Computed values

Compound, Symmetry, System, Method, Remark, Result
Pnnm CaBr2(100) on P4/nmm Ba2OTe(001), -, -, r2SCAN+rVV10, -, separation work 0.14 J/m²; closest atomic contact across the interface 3.53 angstrom; interface dipole potential step ΔV -0.09 eV
SmSeCl, Pmmn, -, HSE06, 4f levels left out, theoretical lowest direct bandgap 3.22 eV
CdPo, F-43m, (211) surface, r2SCAN+rVV10, -, surface energy 0.4 J/m²
rhombohedral Al6Si5, R-3c, uniaxially strained by -1% along [0001], TPSS, -, "harmonic mean of the directional hole effective masses 0.378 m0; energy difference ΔE with respect to the unstrained lattice 0.934 meV per atom; σ (uniaxial, tension positive) -1.542 GPa"
orthorhombic KSb3O4Br2, Amm2, -, r2SCAN, -, shortest Sb–O bond length 2.10 angstrom; shortest K–O bond length 2.75 angstrom; shortest K–Br bond length 3.18 angstrom
Sc2(CN2)3, R-3c, -, GW (G₀W₀@r2SCAN), -, theoretical energy gap 5.6 eV
rhombohedral tellurium (Te), R-3, mobile holes (h⁺), HSE06+SOC, -, thermopower at 600 K for a doping level of 1e+18 cm⁻³ 664 μV K⁻¹; thermopower at 600 K for a doping level of 1e+19 cm⁻³ 475 μV K⁻¹; thermopower at 600 K for a doping level of 1e+20 cm⁻³ 284 μV K⁻¹; thermopower at 600 K for a doping level of 1e+21 cm⁻³ 116 μV K⁻¹
C2/m Ni3Sn4(100) deposited on Im-3m Ta(100), -, -, r2SCAN+rVV10, -, separation work 4.03 J/m²; closest atomic contact across the interface 2.44 angstrom; contact potential difference Φ(film) − Φ(substrate) 0.401 eV
orthorhombic cadmium zirconate (CdZrO3), Pnma, under an applied pressure of 10 GPa, PET-OMAD-S (machine-learned potential), -, volume per atom 12 A^3/atom
scotlandite (lead sulfite), -, -, r2SCAN, -, C11 110 GPa; C12 50.2 GPa; C13 37.7 GPa; C22 114 GPa; C23 33.0 GPa; C33 100 GPa
Ba2MgRh4Sb3, P-4m2, -, r2SCAN, -, bulk modulus B 90 GPa
monoclinic Li2MgY3S6, C2/m, -, LDA, -, "near-Fermi-level density of states (DOS, window half-width ≈ 0.4 eV) 0.234 states/eV per atom"
BaAg2SiTe2Se2, C2, -, r2SCAN+rVV10, -, bulk modulus B 33 GPa
Sb2TeSe2, Pnma, -, r2SCAN+rVV10, -, D_calc 5.97 g/cm3; signed distance to the hull of all other phases (positive above) 25 meV per atom; cohesive energy per atom 2.90 eV per atom
tetragonal BiCrGeO6, P4_2nm, at 600 kelvin, r2SCAN+U, -, "single-grain lattice thermal conductivity κl (a axis, 100 nm grain) 5.0 W/(m K); grain-interior phonon thermal conductivity parallel to b at 100 nm grain size 5.0 W/(m K); κL along c in a single 100 nm grain 4.8 W/(m K)"
Cu3NbTe2S2, Cmm2, at 600 K, r2SCAN, -, κph ∥ a 2.5 W/(m K); lattice thermal conductivity along the b axis 2.4 W/(m K); LTC along the c-axis 2.2 W/(m K)